Computed values

Q: What does r2SCAN meta-GGA give for LaZrNbN3 (P21/m)?
A: The energy above the ground-state hull is 18 meV per atom, the atomisation energy per atom is 6.68 eV per atom, the Fermi-level density of states is 0.32 per eV per atom, the γ_bare is 4.50 mJ/(mol K²) and the crystallographic density Dx is 7.53 g/cm³.

Q: What does r2SCAN meta-GGA give for Y2Cu7Ga3 (P2/m)?
A: The energy above the ground-state hull is 0.0 meV per atom, the atomisation energy per atom is 4.04 eV per atom, the Fermi-level density of states is 0.38 per eV per atom, the γ_bare is 10.8 mJ/(mol K²) and the crystallographic density Dx is 7.56 g/cm³.

Q: What does r2SCAN meta-GGA give for MoP2 (C2/m)?
A: The energy above the ground-state hull is 35 meV per atom, the atomisation energy per atom is 4.66 eV per atom, the Fermi-level density of states is 0.22 per eV per atom, the γ_bare is 1.53 mJ/(mol K²) and the crystallographic density Dx is 5.97 g/cm³.

Q: What does r2SCAN+rVV10 give for BaAg3Bi2 (C2/m)?
A: The energy above the ground-state hull is 66 meV per atom, the atomisation energy per atom is 3.15 eV per atom, the Fermi-level density of states is 0.28 per eV per atom, the γ_bare is 3.96 mJ/(mol K²), the crystallographic density Dx is 8.94 g/cm³ and the formation energy per atom including spin-orbit coupling is -0.335 eV per atom.

Task: estimate the r2SCAN meta-GGA result for Y2Cu4AlSi3 (P-4m2).
Answer: energy above the ground-state hull 10 meV per atom, atomisation energy per atom 4.74 eV per atom, Fermi-level density of states 0.29 per eV per atom, γ_bare 6.8 mJ/(mol K²) and crystallographic density Dx 5.70 g/cm³

Q: What does r2SCAN meta-GGA give for ZrCoPtZn (F-43m)?
A: The energy above the ground-state hull is 58 meV per atom, the atomisation energy per atom is 5.02 eV per atom, the Fermi-level density of states is 0.31 per eV per atom, the γ_bare is 2.92 mJ/(mol K²), the crystallographic density Dx is 11.07 g/cm³ and the formation energy per atom including spin-orbit coupling is -0.620 eV per atom.

Task: estimate the r2SCAN meta-GGA result for Sr2Zn4Ga3Sn (P-4m2).
Answer: energy above the ground-state hull 44 meV per atom, atomisation energy per atom 2.52 eV per atom, Fermi-level density of states 0.33 per eV per atom, γ_bare 7.7 mJ/(mol K²), crystallographic density Dx 6.01 g/cm³ and formation energy per atom including spin-orbit coupling -0.394 eV per atom

Task: estimate the r2SCAN meta-GGA result for La3Ni2In4 (C2/m).
Answer: energy above the ground-state hull 62 meV per atom, atomisation energy per atom 3.93 eV per atom, Fermi-level density of states 0.43 per eV per atom, γ_bare 9.00 mJ/(mol K²) and crystallographic density Dx 7.28 g/cm³

In the lab, AgF (NaCl type, Fm-3m) shows a cohesive energy of 135.5 kcal/mol. In the lab, AgF (rock salt (B1), Fm-3m) shows a density of 7.076 g/cm³.
Task: estimate the r2SCAN meta-GGA result for AgF (Pmmn).
Answer: energy above the ground-state hull 14 meV per atom, atomisation energy per atom 3.02 eV per atom, Fermi-level density of states 0.07 per eV per atom, γ_bare 0.32 mJ/(mol K²) and crystallographic density Dx 7.37 g/cm³

Task: estimate the r2SCAN+rVV10 result for Sr2MnInTe5 (Cmc21).
Answer: energy above the ground-state hull 80 meV per atom, atomisation energy per atom 3.58 eV per atom, Fermi-level density of states 0.18 per eV per atom, γ_bare 3.78 mJ/(mol K²), crystallographic density Dx 5.44 g/cm³ and formation energy per atom including spin-orbit coupling -1.076 eV per atom

Q: What does r2SCAN meta-GGA give for Ta2V4Ge3C3 (C2/c)?
A: The energy above the ground-state hull is 10 meV per atom, the atomisation energy per atom is 6.29 eV per atom, the Fermi-level density of states is 0.50 per eV per atom, the γ_bare is 14.0 mJ/(mol K²), the crystallographic density Dx is 9.04 g/cm³ and the formation energy per atom including spin-orbit coupling is -0.530 eV per atom.

Q: What does r2SCAN meta-GGA give for Hf2CrSi2 (P4/mbm)?
A: The energy above the ground-state hull is 64 meV per atom, the atomisation energy per atom is 5.75 eV per atom, the Fermi-level density of states is 0.60 per eV per atom, the γ_bare is 7.05 mJ/(mol K²), the crystallographic density Dx is 9.39 g/cm³ and the formation energy per atom including spin-orbit coupling is -0.641 eV per atom.